DFT results

We ran RPBE against the same mixture on Al₂BeC₂ [Pnma] (compare: mixture) and found that its E_RPBE(compound) − E_RPBE(competing-phase mixture) is 31 meV atom⁻¹.
We ran RPBE against the same mixture on CaIn₂Ni₃ [P6/mmm] (compare: mixture) and found that its E_RPBE(compound) − E_RPBE(competing-phase mixture) is -1 meV atom⁻¹.
When LaCo2Ga8 [Pbam] (compare: mixture) is calculated with RPBE against the same mixture, the E_RPBE(compound) − E_RPBE(competing-phase mixture) is -8 meV atom⁻¹.
We ran RPBE against the same mixture on Ag₃Se₈Sn₂Y₃ [R3̄m] (compare: mixture) and found that its E_RPBE(compound) − E_RPBE(competing-phase mixture) is 46 meV atom⁻¹.
We ran RPBE against the same mixture on As₂BaSr₂ [P3̄m1] (compare: mixture) and found that its E_RPBE(compound) − E_RPBE(competing-phase mixture) is -17 meV atom⁻¹.
We ran RPBE against the same mixture on LaLiO₂ [P2₁/c] (compare: mixture) and found that its E_RPBE(compound) − E_RPBE(competing-phase mixture) is 39 meV atom⁻¹.
We ran RPBE against the same mixture on Ca₂O₇SrZr₂ [Cmc2₁] (compare: mixture) and found that its E_RPBE(compound) − E_RPBE(competing-phase mixture) is 11 meV atom⁻¹.
When Ti3B2C2 [R-3m] (compare: mixture) is calculated with RPBE against the same mixture, the E_RPBE(compound) − E_RPBE(competing-phase mixture) is 6 meV atom⁻¹.
When Cl₆Cs₄Sr [R3̄c] (compare: mixture) is calculated with RPBE against the same mixture, the E_RPBE(compound) − E_RPBE(competing-phase mixture) is -69 meV atom⁻¹.
We ran RPBE against the same mixture on Ga₂LuMg₂ [I4/mmm] (compare: mixture) and found that its E_RPBE(compound) − E_RPBE(competing-phase mixture) is 50 meV atom⁻¹.